Q: What does r2SCAN+rVV10 give for PtV2S6 (C2/m)?
A: The energy above hull is 50 meV/atom, the cohesive energy is 4.64 eV/atom, the states at Fermi level is 0.18 per eV per atom, the unenhanced Sommerfeld coefficient is 3.87 mJ/(mol K²), the density is 5.01 g/cm³ and the formation energy with spin-orbit coupling is -0.809 eV/atom.

Task: estimate the r2SCAN result for YPt2Ga3 (P6/mmm).
Answer: energy above hull 84 meV/atom, cohesive energy 4.86 eV/atom, states at Fermi level 0.33 per eV per atom, unenhanced Sommerfeld coefficient 4.62 mJ/(mol K²), density 10.93 g/cm³ and formation energy with spin-orbit coupling -0.840 eV/atom

Q: What does r2SCAN give for BaIn2Sn4 (Cmmm)?
A: The energy above hull is 104 meV/atom, the cohesive energy is 3.07 eV/atom, the states at Fermi level is 0.40 per eV per atom, the unenhanced Sommerfeld coefficient is 6.65 mJ/(mol K²), the density is 6.48 g/cm³ and the formation energy with spin-orbit coupling is -0.229 eV/atom.

Q: What does r2SCAN give for ScZrP (Pnma)?
A: The energy above hull is 57 meV/atom, the cohesive energy is 5.52 eV/atom, the states at Fermi level is 0.63 per eV per atom, the unenhanced Sommerfeld coefficient is 4.44 mJ/(mol K²) and the density is 5.07 g/cm³.

Q: What does r2SCAN give for Sr2MgGa (P4/mmm)?
A: The energy above hull is 70 meV/atom, the cohesive energy is 2.26 eV/atom, the states at Fermi level is 0.66 per eV per atom, the unenhanced Sommerfeld coefficient is 6.24 mJ/(mol K²) and the density is 3.42 g/cm³.

Task: estimate the r2SCAN result for ScPt6Zn5 (Cmmm).
Answer: energy above hull 10 meV/atom, cohesive energy 4.56 eV/atom, states at Fermi level 0.25 per eV per atom, unenhanced Sommerfeld coefficient 7.1 mJ/(mol K²), density 14.58 g/cm³ and formation energy with spin-orbit coupling -0.738 eV/atom

Q: What does r2SCAN give for TaMnIrZn (I-4m2)?
A: The energy above hull is 61 meV/atom, the cohesive energy is 5.30 eV/atom, the states at Fermi level is 0.10 per eV per atom, the unenhanced Sommerfeld coefficient is 0.96 mJ/(mol K²), the density is 13.81 g/cm³ and the formation energy with spin-orbit coupling is -0.357 eV/atom.

Q: What does r2SCAN give for Sr2Au17 (R-3m)?
A: The energy above hull is 0.0 meV/atom, the cohesive energy is 3.56 eV/atom, the states at Fermi level is 0.21 per eV per atom, the unenhanced Sommerfeld coefficient is 9.5 mJ/(mol K²), the density is 15.45 g/cm³ and the formation energy with spin-orbit coupling is -0.304 eV/atom.

Q: What does r2SCAN give for LaPdAgSn2 (P4/nmm)?
A: The energy above hull is 0.0 meV/atom, the cohesive energy is 4.18 eV/atom, the states at Fermi level is 0.36 per eV per atom, the unenhanced Sommerfeld coefficient is 4.30 mJ/(mol K²), the density is 8.33 g/cm³ and the formation energy with spin-orbit coupling is -0.696 eV/atom.

Q: What does r2SCAN give for TiCoNiGe (F-43m)?
A: The energy above hull is 119 meV/atom, the cohesive energy is 4.93 eV/atom, the states at Fermi level is 0.43 per eV per atom, the unenhanced Sommerfeld coefficient is 4.08 mJ/(mol K²) and the density is 7.97 g/cm³.

Task: estimate the r2SCAN result for La2Mg2Co (P4/mmm).
Answer: energy above hull 89 meV/atom, cohesive energy 3.23 eV/atom, states at Fermi level 0.77 per eV per atom, unenhanced Sommerfeld coefficient 9.05 mJ/(mol K²) and density 4.55 g/cm³

Task: estimate the r2SCAN+rVV10 result for K2NaAg2Cl7 (I4/mmm).
Answer: energy above hull 72 meV/atom, cohesive energy 2.93 eV/atom, states at Fermi level 0.17 per eV per atom, unenhanced Sommerfeld coefficient 4.7 mJ/(mol K²) and density 2.98 g/cm³